Simulation summary

We ran r²SCAN+D3(BJ) on monoclinic Pd2SiS6 (space group C2/m) and found that its unit cell volume is 337.8 Å³, its number of atoms in the cell is 18 and its volume per atom is 18.77 Å³.
When L12 SnNi3 is calculated with SevenNet-0 (machine-learned potential), the volume of the conventional unit cell is 51.80 Å³ and the number of atoms in the cell is 4.
When tetragonal HfGe2O6 (space group P42/mnm) is calculated with hybrid DFT (HSE06), the volume of the unit cell is 186.5 Å³ and the number of atoms in the cell is 18.
We ran SevenNet-l3i5 (machine-learned potential) on tetragonal La2TiFeO6 (space group P4/mmm) and found that its volume of the unit cell (Z = 1) is 125.1 Å³.